Computed values

Crystal & Symmetry & Theory & Result \\
\hline
Au2GaSn & Pmmn, #59 & r2SCAN meta-GGA & average Bader charge of Au -0.68 e; average Bader charge of Ga 0.67 e; average Bader charge of Sn 0.69 e \\
Na2PuSSe2 & C2/m, #12 & r2SCAN shifted to the HSE06 gap & zero-frequency electronic refractive index 2.54; optical permittivity ε_opt 6.47; index of refraction n for 589 nm light 2.67; static electronic birefringence 0.369; birefringence at 589 nm 0.177; E_onset (direct absorption, α = 1/μm) 1.50 eV \\
AlB2LiO5 & C2/c, #15 & r2SCAN meta-GGA & average phonon frequency of the Li atoms 364 cm⁻¹; average phonon frequency of the Al atoms 483 cm⁻¹; average phonon frequency of the B atoms 918 cm⁻¹; average phonon frequency of the O atoms 536 cm⁻¹ \\
GeO & Imm2, #44 & optPBE-vdW & computed band-gap energy 2.3 eV \\